First-principles data

DFT-HSE06 run on strontium fluoroapatite [#176], (10-11) slab, half a layer of O termination above Sr, half a layer of O and O, from the bulk band edges finished: surface electron affinity (EA) = -0.40 eV
DFT-HSE06 run on cubic perovskite cesium strontium trifluoride, (100) slab, CsF termination above SrF2, from the bulk band edges finished: surface electron affinity (EA) = -0.03 eV
DFT-HSE06 run on Mg2HgSe3 [Cc], (33-1) surface, ending in Mg2HgSe3 over Mg2HgSe3, from the bulk band edges finished: surface electron affinity (EA) = 4.29 eV
optB88-vdW run on In2GaAl2As5 [C2], (100) surface, 18.5 Å film finished: surface electron affinity (EA) = 3.61 eV
r²SCAN+U run on Fe(TeO3)F [P21/c], (010) surface, ending in F (out of O2F) over half a plane of Fe, Te, O, O2F, 2 O (out of O2F) and O, from the bulk band edges finished: surface electron affinity (EA) = 5.10 eV
DFT-PBEsol run on ordered In0.2Al0.8As0.6Sb0.4 [#5], (100) slab, t_film = 4.7 Å finished: surface electron affinity (EA) = 4.70 eV
r²SCAN+U run on CrMoO4F [#129], (100) slab, O termination above CrMoO2F, from the bulk band edges finished: surface electron affinity (EA) = 5.01 eV
MS2 run on bismuth vanadium tetraoxide [#5], (100) slab, t_film = 12.6 Å finished: surface electron affinity (EA) = 4.78 eV